First-principles data

Calculations on IrLu<sub>2</sub>Rh [Fm-3m] with r²SCAN yield an energy above hull (E<sub>hull</sub>) of 0.0 meV/atom, an E<sub>coh</sub> per atom of 6.34 eV/atom, a DOS(E<sub>F</sub>) of 0.30 per eV per atom, a γ<sub>band</sub> of 2.80 mJ/(mol K²), a crystallographic density D<sub>x</sub> of 14.46 g/cm3 and a SOC-corrected formation energy of -1.036 eV/atom. With r²SCAN, we obtain for ordered CaZnGe<sub>0.5</sub>Si<sub>0.5</sub> [P-6m2] an energy above hull (E<sub>hull</sub>) of 1 meV/atom, an E<sub>coh</sub> per atom of 3.19 eV/atom, a DOS(E<sub>F</sub>) of 0.12 per eV per atom, a γ<sub>band</sub> of 0.81 mJ/(mol K²) and a crystallographic density D<sub>x</sub> of 4.04 g/cm3.